Simulation summary

Task: estimate the optB88-vdW result for cubic cesium tin iodide.
Answer: unit cell volume 250.6 Å³ and number of atoms in the cell 5

Q: What does HSE06 give for K5Na3O4 (I-42m)?
A: The volume of the unit cell is 450.5 Å³ and the number of formula units Z is 2.

Q: What does PBEsol give for ordered K1.75Na0.25O (Imm2)?
A: The conventional cell volume is 578.3 Å³ and the number of atoms in the cell is 24.

Task: estimate the r²SCAN result for KCu2Au3 (P6/mmm).
Answer: unit cell volume (Z = 1) 114.4 Å³

Task: estimate the PBEsol result for TiVMoCo (Imm2).
Answer: unit-cell volume (8 atoms) 105.7 Å³ and volume per atom 13.21 Å³

Task: estimate the PET-OMat (a learned potential that was trained on PBE), at its own relaxed structure and not DFT's result for hauerite (manganese disulfide) (Pa-3).
Answer: cell volume (12 atoms) 227.3 Å³

Q: What does r²SCAN give for rubidium peroxide (Rb2O2) (Cmce)?
A: The unit cell volume (Z = 4) is 352.5 Å³.

Q: What does PBEsol give for Zr2FeHg (P4/mmm)?
A: The unit cell volume is 72.89 Å³ and the number of atoms in the cell is 4.